Computed values

When ZrTi2Ni (Cmcm, #63) is calculated with isotropic Eliashberg theory in r2SCAN, the Tc from the isotropic Eliashberg equations using r2SCAN with any SOC correction applied is 0.0 K.
When hexagonal Pd2Ge (P-62m) is calculated with isotropic Eliashberg theory in r2SCAN, the Tc from the isotropic Eliashberg equations using r2SCAN with any SOC correction applied is 0.0 K.
When Hf4N5 (I4/m) (spin-orbit: if heavy) is calculated with Eliashberg theory (on r2SCAN's linear response, with PBEsol's spin-orbit correction), the Tc from the isotropic Eliashberg equations using r2SCAN with any SOC correction applied is 7.0 K, the r2SCAN superconducting critical temperature from the anisotropic Eliashberg equations with any spin–orbit coupling (SOC) correction applied is 8.7 K, the λep is 0.84, the ωln is 17.2 meV, the Sommerfeld coefficient γ (r2SCAN, SOC-corrected where applicable) is 6.33 mJ/(mol K²) and the r2SCAN London penetration depth λL in the clean limit, including any SOC correction is 72 nm.